Simulation summary

[r2SCAN+rVV10] orthorhombic Rb₂ZnTe₄ (space group #63): ρ = 4.95 g/cm3, cohesive energy per atom = 2.62 eV atom⁻¹
[DFT (PBEsol)] tetragonal Rh₄Pt₂AuBe₃ (space group #99): ρ = 13.84 g/cm3, density of states at the Fermi level = 1.07 per eV per atom
[DFT (PBE)] Cs2Te3 (space group Fmmm): ρ = 4.05 g/cm3, energy above the convex hull of competing phases = 62 meV/atom, cohesive energy per atom = 2.44 eV atom⁻¹
[r2SCAN meta-GGA] Na2Sb(AsF6)F6 (space group P-3): ρ = 3.44 g/cm3, energy above the convex hull of competing phases = 2 meV/atom, cohesive energy per atom = 3.79 eV atom⁻¹
[DFT (PBE)] orthorhombic YCo₂B₂ (space group #70): ρ = 6.28 g/cm3, energy above the convex hull of competing phases = 48 meV/atom, cohesive energy per atom = 5.87 eV atom⁻¹, density of states at the Fermi level = 0.46 per eV per atom
[r2SCAN meta-GGA] orthorhombic W₂C (ditungsten carbide) (space group #62): ρ = 16.92 g/cm3, energy above the convex hull of competing phases = 132 meV/atom, cohesive energy per atom = 7.84 eV atom⁻¹, density of states at the Fermi level = 0.39 per eV per atom; vs measured: W2C (hexagonal): density 17.2 g/cm³ (theoretical density), cohesive energy 8.44 eV per atom (atomization energy from thermochemical data at 298 K)
[r2SCAN meta-GGA] tetragonal KLa(CO₃)₂ (space group #113): ρ = 3.03 g/cm3, cohesive energy per atom = 5.93 eV atom⁻¹
[r2SCAN meta-GGA] FeSb2O6 (space group P42/mnm): ρ = 6.36 g/cm3, energy above the convex hull of competing phases = 12 meV/atom, cohesive energy per atom = 4.53 eV atom⁻¹, density of states at the Fermi level = 0.18 per eV per atom
[r2SCAN meta-GGA] tetragonal GdNi₂Ge₂ (space group #139): ρ = 8.65 g/cm3, cohesive energy per atom = 4.91 eV atom⁻¹, density of states at the Fermi level = 0.66 per eV per atom
[DFT (PBE)] hexagonal BaPbMn₂O₆ (space group #194): ρ = 7.26 g/cm3, energy above the convex hull of competing phases = 44 meV/atom, cohesive energy per atom = 4.98 eV atom⁻¹
[r2SCAN+rVV10] SrMg2Sb2 (space group P-3m1): ρ = 4.20 g/cm3, cohesive energy per atom = 3.16 eV atom⁻¹; vs measured: density 4.2 g/cm³ (Al2CaSi2 type, X-ray density)
[r2SCAN+D4] Nb2NSe2 (space group P-3m1): ρ = 6.80 g/cm3, energy above the convex hull of competing phases = 89 meV/atom, density of states at the Fermi level = 0.42 per eV per atom
[r2SCAN meta-GGA] tetragonal Ca₂MnNiSi₂ (space group #129): ρ = 3.55 g/cm3, energy above the convex hull of competing phases = 13 meV/atom, cohesive energy per atom = 4.11 eV atom⁻¹, density of states at the Fermi level = 0.46 per eV per atom
[r2SCAN meta-GGA] tetragonal K₂Sr(O₂)₂ (space group #122): ρ = 3.01 g/cm3, energy above the convex hull of competing phases = 81 meV/atom, cohesive energy per atom = 3.64 eV atom⁻¹
[r2SCAN+U] monoclinic Fe₂GeO₅ (space group #9): ρ = 5.40 g/cm3, energy above the convex hull of competing phases = 41 meV/atom
[r2SCAN meta-GGA] tetragonal Ti₂TcSn (space group #123): ρ = 7.77 g/cm3, cohesive energy per atom = 5.14 eV atom⁻¹, density of states at the Fermi level = 0.645 per eV per atom
[r2SCAN+rVV10] hexagonal BaHfSe₃ (space group #194): ρ = 6.55 g/cm3, cohesive energy per atom = 5.29 eV atom⁻¹, density of states at the Fermi level = 0.016 per eV per atom
[r2SCAN+rVV10] trigonal Li₂YS₂ (space group #164): ρ = 3.18 g/cm3, energy above the convex hull of competing phases = 77 meV/atom, cohesive energy per atom = 4.50 eV atom⁻¹, density of states at the Fermi level = 0.28 per eV per atom
[r2SCAN+U+rVV10] Ac2MgO4 (space group I4/mmm): ρ = 8.07 g/cm3
[r2SCAN meta-GGA] tetragonal La₂CoO₂S₂ (space group #137): ρ = 5.45 g/cm3, energy above the convex hull of competing phases = 62 meV/atom, cohesive energy per atom = 6.01 eV atom⁻¹
[DFT (PBEsol)] Mg2VN3 (space group Cc): ρ = 3.47 g/cm3
[r2SCAN+rVV10] cubic NaLiPb₂F₆ (space group #225): ρ = 7.51 g/cm3, energy above the convex hull of competing phases = 104 meV/atom, cohesive energy per atom = 4.12 eV atom⁻¹
[r2SCAN meta-GGA] trigonal KAg₃S₂ (space group #164): ρ = 4.31 g/cm3, energy above the convex hull of competing phases = 32 meV/atom, cohesive energy per atom = 3.04 eV atom⁻¹
[r2SCAN meta-GGA] trigonal CrMnAs₂ (space group #164): ρ = 6.13 g/cm3, cohesive energy per atom = 3.54 eV atom⁻¹, density of states at the Fermi level = 0.36 per eV per atom